Computed values

Crystal & Symmetry & Theory & Remark & Result \\
\hline
TaRuSr$_2$O$_6$ & P4/mmm & WC & - & net magnetic moment 0.99 μB/formula unit \\
W4MnB4 & Immm & DFT-r2SCAN & - & magnetic moment 0.00 μB/formula unit \\
OsF$_2$I$_2$ & Cmmm & DFT (LDA) & - & total magnetic moment 0.00 μB/formula unit \\
lutetium hafnate & C2/m & DFT-r2SCAN & - & magnetic moment 0.00 μB per formula unit \\
Li2MnV3O10 & Pm & DFT-r2SCAN & another spin order may be lower & net moment 4.0 μB per formula unit \\
In$_{31}$SiN$_{32}$ & Pm$\bar{3}$m & r2SCANh & - & net magnetic moment per formula unit 0.00 μB \\
sodium zinc antimonide & Pnma & DFT-r2SCAN & - & magnetic moment 0.00 μB per formula unit \\
MnRb$_2$H$_4$ & I4/mmm & DFT (LDA) & not the ground state & net moment 3.85 μB per formula unit \\